According to r2SCAN+rVV10, K3MoO(SH)S3 (space group Pmn21) has an upper limit of the phonon spectrum of 2630 cm^-1, a mean vibrational frequency of 294 cm^-1, a TD derived from the average phonon frequency of 564 K, a width of the widest forbidden frequency range between phonon bands of 1732 cm^-1, a zero-point vibrational energy of 54.7 meV atom⁻¹ and a cv at 298 K of 0.598 J g⁻¹ K⁻¹.
At the DFT (r2SCAN) level, CaNbF6 (space group P-1) shows an upper limit of the phonon spectrum of 650 cm^-1, a highest LO phonon frequency at Γ of 650 cm^-1, a mean vibrational frequency of 240 cm^-1, a TD derived from the average phonon frequency of 460 K, a width of the widest forbidden frequency range between phonon bands of 11 cm^-1 and a zero-point vibrational energy of 44.6 meV atom⁻¹.
At the DFT (r2SCAN) level, half-Heusler TmNiBi (remark: may be too low, without LO-TO splitting) shows an upper limit of the phonon spectrum of 185 cm^-1.
At the DFT (r2SCAN) level, gamma-titanium monohydride (space group P4_2/mmc) shows an upper limit of the phonon spectrum of 1449 cm^-1, a mean vibrational frequency of 772 cm^-1, a TD derived from the average phonon frequency of 1481 K, a width of the widest forbidden frequency range between phonon bands of 874 cm^-1, a zero-point vibrational energy of 143.6 meV atom⁻¹ and a cv at 298 K of 0.503 J g⁻¹ K⁻¹.
According to DFT (r2SCAN), Cu3VSeS3 (space group R3m) has an upper limit of the phonon spectrum of 457 cm^-1, a highest LO phonon frequency at Γ of 454 cm^-1, a mean vibrational frequency of 221 cm^-1, a TD derived from the average phonon frequency of 423 K, a width of the widest forbidden frequency range between phonon bands of 79 cm^-1 and a zero-point vibrational energy of 41.0 meV atom⁻¹.
According to DFT (r2SCAN), ZnSeO3 (zinc selenite) (space group P2_1/c) has an upper limit of the phonon spectrum of 859 cm^-1, a highest LO phonon frequency at Γ of 859 cm^-1, a mean vibrational frequency of 348 cm^-1, a TD derived from the average phonon frequency of 667 K, a width of the widest forbidden frequency range between phonon bands of 80 cm^-1 and a zero-point vibrational energy of 64.7 meV atom⁻¹.
According to r2SCAN+U, KCaUCl6 (space group P-31c) has an upper limit of the phonon spectrum of 276 cm^-1, a highest LO phonon frequency at Γ of 276 cm^-1, a mean vibrational frequency of 134 cm^-1, a TD derived from the average phonon frequency of 258 K, a width of the widest forbidden frequency range between phonon bands of 35 cm^-1 and a zero-point vibrational energy of 25.0 meV atom⁻¹.
According to r2SCAN+U, FeSiP3O11 (space group R-3c) has an upper limit of the phonon spectrum of 1327 cm^-1, a highest LO phonon frequency at Γ of 1327 cm^-1, a mean vibrational frequency of 546 cm^-1, a TD derived from the average phonon frequency of 1047 K, a width of the widest forbidden frequency range between phonon bands of 94 cm^-1 and a zero-point vibrational energy of 101.5 meV atom⁻¹.
According to DFT (r2SCAN), YCoGe (space group Pnma) has an upper limit of the phonon spectrum of 244 cm^-1, a mean vibrational frequency of 162 cm^-1, a TD derived from the average phonon frequency of 310 K, a width of the widest forbidden frequency range between phonon bands of 0 cm^-1, a zero-point vibrational energy of 30.0 meV atom⁻¹ and a cv at 298 K of 0.322 J g⁻¹ K⁻¹.
At the r2SCAN+U level, Zn2MnTeO6 (space group C2/c) shows an upper limit of the phonon spectrum of 758 cm^-1, a highest LO phonon frequency at Γ of 758 cm^-1, a mean vibrational frequency of 356 cm^-1, a TD derived from the average phonon frequency of 684 K, a width of the widest forbidden frequency range between phonon bands of 30 cm^-1 and a zero-point vibrational energy of 66.3 meV atom⁻¹.
According to DFT (r2SCAN), Sr5Cu2O8 (space group I4/mmm) has an upper limit of the phonon spectrum of 617 cm^-1, a highest LO phonon frequency at Γ of 605 cm^-1, a mean vibrational frequency of 286 cm^-1, a TD derived from the average phonon frequency of 548 K, a width of the widest forbidden frequency range between phonon bands of 0 cm^-1 and a zero-point vibrational energy of 53.1 meV atom⁻¹.
According to DFT (r2SCAN), La4Zr3O12 (space group P-1) has an upper limit of the phonon spectrum of 703 cm^-1, a mean vibrational frequency of 308 cm^-1, a TD derived from the average phonon frequency of 591 K, a width of the widest forbidden frequency range between phonon bands of 0 cm^-1, a zero-point vibrational energy of 57.3 meV atom⁻¹ and a cv at 298 K of 0.378 J g⁻¹ K⁻¹.
According to DFT (r2SCAN), Cu7Ag (space group P4/mmm) has an upper limit of the phonon spectrum of 249 cm^-1, a mean vibrational frequency of 159 cm^-1, a TD derived from the average phonon frequency of 306 K, a width of the widest forbidden frequency range between phonon bands of 0 cm^-1, a zero-point vibrational energy of 29.7 meV atom⁻¹ and a cv at 298 K of 0.342 J g⁻¹ K⁻¹.
At the DFT (r2SCAN) level, Li2SrSnS4 (space group I-42m) shows an upper limit of the phonon spectrum of 425 cm^-1, a highest LO phonon frequency at Γ of 425 cm^-1, a mean vibrational frequency of 216 cm^-1, a TD derived from the average phonon frequency of 414 K, a width of the widest forbidden frequency range between phonon bands of 64 cm^-1 and a zero-point vibrational energy of 40.1 meV atom⁻¹.
According to r2SCAN+rVV10, MnTa2S5 (space group Cmcm) (remark: has imaginary modes; may be too low, without LO-TO splitting) has an upper limit of the phonon spectrum of 403 cm^-1.
According to DFT (r2SCAN), Lu2(CN2)3 (lutetium carbodiimide) (space group R-3c) has an upper limit of the phonon spectrum of 2273 cm^-1, a mean vibrational frequency of 581 cm^-1, a TD derived from the average phonon frequency of 1114 K, a width of the widest forbidden frequency range between phonon bands of 695 cm^-1, a zero-point vibrational energy of 108.0 meV atom⁻¹ and a cv at 298 K of 0.382 J g⁻¹ K⁻¹.
According to DFT (r2SCAN), Nb3Co2Si (space group Fd-3m) has an upper limit of the phonon spectrum of 401 cm^-1, a mean vibrational frequency of 207 cm^-1, a TD derived from the average phonon frequency of 396 K, a width of the widest forbidden frequency range between phonon bands of 19 cm^-1, a zero-point vibrational energy of 38.4 meV atom⁻¹ and a cv at 298 K of 0.321 J g⁻¹ K⁻¹.
According to DFT (r2SCAN), Ac3O4I (space group P4/mmm) has an upper limit of the phonon spectrum of 563 cm^-1, a highest LO phonon frequency at Γ of 503 cm^-1, a mean vibrational frequency of 221 cm^-1, a TD derived from the average phonon frequency of 423 K, a width of the widest forbidden frequency range between phonon bands of 24 cm^-1 and a zero-point vibrational energy of 41.0 meV atom⁻¹.
At the r2SCAN+rVV10 level, C20H20CoN2O8 (space group P-1) shows an upper limit of the phonon spectrum of 3570 cm^-1, a highest LO phonon frequency at Γ of 3567 cm^-1, a mean vibrational frequency of 1108 cm^-1, a TD derived from the average phonon frequency of 2126 K, a width of the widest forbidden frequency range between phonon bands of 1217 cm^-1 and a zero-point vibrational energy of 206.1 meV atom⁻¹.
At the DFT (r2SCAN) level, BaSr3Zr4O12 (space group Pm) shows an upper limit of the phonon spectrum of 791 cm^-1, a mean vibrational frequency of 294 cm^-1, a TD derived from the average phonon frequency of 565 K, a width of the widest forbidden frequency range between phonon bands of 134 cm^-1, a zero-point vibrational energy of 54.7 meV atom⁻¹ and a cv at 298 K of 0.430 J g⁻¹ K⁻¹.
At the DFT (r2SCAN) level, MgAg2Zn (space group Fm-3m) shows an upper limit of the phonon spectrum of 249 cm^-1, a mean vibrational frequency of 132 cm^-1, a TD derived from the average phonon frequency of 252 K, a width of the widest forbidden frequency range between phonon bands of 94 cm^-1, a zero-point vibrational energy of 24.5 meV atom⁻¹ and a cv at 298 K of 0.313 J g⁻¹ K⁻¹.
At the r2SCAN+rVV10 level, SrAg2SnSe2S2 (space group C2) shows an upper limit of the phonon spectrum of 365 cm^-1, a highest LO phonon frequency at Γ of 365 cm^-1, a mean vibrational frequency of 135 cm^-1, a TD derived from the average phonon frequency of 260 K, a width of the widest forbidden frequency range between phonon bands of 67 cm^-1 and a zero-point vibrational energy of 25.2 meV atom⁻¹.
At the r2SCAN+U level, BaCo2(AsO4)2 (space group R-3) shows an upper limit of the phonon spectrum of 907 cm^-1, a mean vibrational frequency of 367 cm^-1, a TD derived from the average phonon frequency of 705 K, a width of the widest forbidden frequency range between phonon bands of 244 cm^-1, a zero-point vibrational energy of 68.3 meV atom⁻¹ and a cv at 298 K of 0.458 J g⁻¹ K⁻¹.
At the DFT (r2SCAN) level, BaGaGeH (space group P3m1) shows an upper limit of the phonon spectrum of 1305 cm^-1, a highest LO phonon frequency at Γ of 1287 cm^-1, a mean vibrational frequency of 347 cm^-1, a TD derived from the average phonon frequency of 665 K, a width of the widest forbidden frequency range between phonon bands of 623 cm^-1 and a zero-point vibrational energy of 64.5 meV atom⁻¹.
According to DFT (r2SCAN), Eu2(CN2)Cl2 (space group C2/m) has an upper limit of the phonon spectrum of 2099 cm^-1, a highest LO phonon frequency at Γ of 2099 cm^-1, a mean vibrational frequency of 349 cm^-1, a TD derived from the average phonon frequency of 670 K, a width of the widest forbidden frequency range between phonon bands of 733 cm^-1 and a zero-point vibrational energy of 64.9 meV atom⁻¹.
According to r2SCAN+rVV10, LiTl2CuSe4 (space group I-4) (remark: may be too low, without LO-TO splitting) has an upper limit of the phonon spectrum of 377 cm^-1.
According to DFT (r2SCAN), Rb2AgGaF6 (space group Fm-3m) has an upper limit of the phonon spectrum of 545 cm^-1, a mean vibrational frequency of 203 cm^-1, a TD derived from the average phonon frequency of 389 K, a width of the widest forbidden frequency range between phonon bands of 74 cm^-1, a zero-point vibrational energy of 37.7 meV atom⁻¹ and a cv at 298 K of 0.484 J g⁻¹ K⁻¹.
At the r2SCAN+rVV10 level, Rb2CuAuBr6 (space group I4/mmm) shows an upper limit of the phonon spectrum of 290 cm^-1, a highest LO phonon frequency at Γ of 290 cm^-1, a mean vibrational frequency of 89 cm^-1, a TD derived from the average phonon frequency of 170 K, a width of the widest forbidden frequency range between phonon bands of 58 cm^-1 and a zero-point vibrational energy of 16.5 meV atom⁻¹.
At the DFT (r2SCAN) level, Sm2MgGe2 (space group P4/mbm) shows an upper limit of the phonon spectrum of 239 cm^-1, a mean vibrational frequency of 144 cm^-1, a TD derived from the average phonon frequency of 276 K, a width of the widest forbidden frequency range between phonon bands of 21 cm^-1, a zero-point vibrational energy of 26.7 meV atom⁻¹ and a cv at 298 K of 0.254 J g⁻¹ K⁻¹.
According to DFT (r2SCAN), Cs5Au3H (space group I4/mcm) has an upper limit of the phonon spectrum of 629 cm^-1, a mean vibrational frequency of 99 cm^-1, a TD derived from the average phonon frequency of 190 K, a width of the widest forbidden frequency range between phonon bands of 441 cm^-1, a zero-point vibrational energy of 18.4 meV atom⁻¹ and a cv at 298 K of 0.169 J g⁻¹ K⁻¹.
At the r2SCAN+U level, K2UCl6 (space group P-1) shows an upper limit of the phonon spectrum of 299 cm^-1, a highest LO phonon frequency at Γ of 299 cm^-1, a mean vibrational frequency of 127 cm^-1, a TD derived from the average phonon frequency of 244 K, a width of the widest forbidden frequency range between phonon bands of 45 cm^-1 and a zero-point vibrational energy of 23.6 meV atom⁻¹.
According to r2SCAN+rVV10, Cs2S2 (dicesium disulfide) (space group Immm) has an upper limit of the phonon spectrum of 486 cm^-1, a mean vibrational frequency of 120 cm^-1, a TD derived from the average phonon frequency of 230 K, a width of the widest forbidden frequency range between phonon bands of 315 cm^-1, a zero-point vibrational energy of 22.3 meV atom⁻¹ and a cv at 298 K of 0.289 J g⁻¹ K⁻¹.